Calculated properties

Task: estimate the r2SCAN+U result for Li4CoRuO6 (space group C2).
Answer: volume of the conventional unit cell 203.5 Å³ and number of formula units Z 2

Task: estimate the GGA-PBEsol result for Ca3GeAs (space group Pm-3m).
Answer: volume of the conventional unit cell 159.7 Å³ and number of formula units Z 1

Q: What does r2SCAN+rVV10+SOC give for La2Rh4NiPdB2 (space group I4/mmm)?
A: The volume of the conventional unit cell (Z = 2) is 302.6 Å³ and the volume per atom is 15.13 Å³.

Task: estimate the r²SCAN result for FeGeSe2 (space group Aem2).
Answer: volume of the conventional unit cell (16 atoms) 383.0 Å³

Q: What does rVV10 give for CdGe2SeTe2 (space group P3m1)?
A: The volume of the conventional unit cell (Z = 1) is 166.8 Å³ and the volume per atom is 27.80 Å³.

Task: estimate the PET-OMat-S (machine-learned potential) result for MnVF6 (space group R-3).
Answer: volume of the conventional unit cell (hexagonal axes, Z = 3) 356.8 Å³

Q: What does GGA-PBEsol give for Hg2SeTe (space group P3m1)?
A: The volume of the conventional unit cell is 126.7 Å³ and the number of atoms in the cell is 4.

Q: What does r²SCAN give for CaHfSi2O7 (space group C2)?
A: The volume of the conventional unit cell is 270.8 Å³, the number of formula units Z is 2 and the volume per atom is 12.31 Å³.

Q: What does r²SCAN give for molybdenum tetrasulfide (space group R-3)?
A: The volume of the conventional unit cell (hexagonal axes) is 1096 Å³, the number of formula units Z is 9 and the volume per atom is 24.36 Å³.

Q: What does r²SCAN give for In2BiSe (space group C2/m)?
A: The volume of the conventional unit cell (Z = 2) is 223.7 Å³.

Task: estimate the r²SCAN result for Mg2HgZn2S5 (space group I-4m2).
Answer: volume of the conventional unit cell 439.4 Å³, number of formula units Z 2 and volume per atom 21.97 Å³

Task: estimate the MACE-MPA-0 (machine-learned potential) result for hexagonal pentamolybdenum trisilicide.
Answer: volume of the conventional unit cell (16 atoms) 231.5 Å³

Q: What does rev-vdW-DF2 give for body-centered cubic vanadium?
A: The volume of the conventional unit cell (2 atoms) is 26.30 Å³.

Task: estimate the AM05 result for Cs6AgAuO2 (space group P-6m2).
Answer: volume of the conventional unit cell 386.5 Å³, number of atoms in the cell 10 and volume per atom 38.65 Å³

Task: estimate the MACE-MPA-0+D3(BJ) (machine-learned potential) result for InSeH (space group P1) (remark: doubtful).
Answer: volume of the conventional unit cell (Z = 2) 151.2 Å³

Task: estimate the vdW-DF-cx result for YZrC2 (space group P4/mmm).
Answer: volume of the conventional unit cell 56.84 Å³, number of atoms in the cell 4 and volume per atom 14.21 Å³

Q: What does GGA-PBE give for Ni4Si3Ge (space group Pm)?
A: The volume of the conventional unit cell is 101.5 Å³ and the number of formula units Z is 1.

Task: estimate the WC result for CsNaHgS2 (space group I-4m2).
Answer: volume of the conventional unit cell (Z = 2) 271.5 Å³ and volume per atom 27.15 Å³

Q: What does rMS-RPBEl give for ScBi2O4Br (space group P4/mmm)?
A: The volume of the conventional unit cell is 136.1 Å³ and the number of formula units Z is 1.

Task: estimate the WC result for ZnSc2Zr (space group P4/mmm).
Answer: volume of the conventional unit cell 81.39 Å³ and number of formula units Z 1

Q: What does HSE give for TaZnAl2 (space group I4/mmm)?
A: The volume of the conventional unit cell (Z = 2) is 126.0 Å³.

Task: estimate the r²SCAN result for VBe4C3 (space group R-3m).
Answer: volume of the conventional unit cell (hexagonal axes) 348.5 Å³ and number of formula units Z 6

Q: What does r2SCAN+D3(BJ)-ATM+SOC give for BaScSiF (space group P4/nmm)?
A: The volume of the conventional unit cell (Z = 2) is 198.7 Å³.

Q: What does GGA-PBEsol give for B2PN (space group P-4m2)?
A: The volume of the conventional unit cell (Z = 1) is 34.43 Å³ and the volume per atom is 8.608 Å³.